a-Ca₀.₇Sc₀.₃O₁.₁₅/4H-SiC interface
functional: r2SCAN with hybrid band edges
remark: a learned potential made the glass; this method failed a lab check: barrier for electrons
electron barrier: -0.74 eV

MgI₂(0001) [P3̄m1]/Sb₂Te₂Se(0001) [R3̄m]
functional: r2SCAN+rVV10 with HSE06 band edges
valence offset (film less substrate): -2.08 eV
conduction offset (film less substrate): 1.85 eV

film of Ra(110) [Im3̄m] on Bi₄Ge₃O₁₂(110) [I4̄3d]
functional: r2SCAN+rVV10
remark: this method failed a lab check: work of separation
work of separation: 2.54 J/m²

film of AlInN₂(010) [Pmc2₁] [wurtzite (10-10)] on BaNiO₃(101̄0) [P6₃/mmc]
functional: r2SCAN+rVV10
work of separation: 1.45 J/m²
shortest distance across: 2.27 Å
interface dipole: 2.39 eV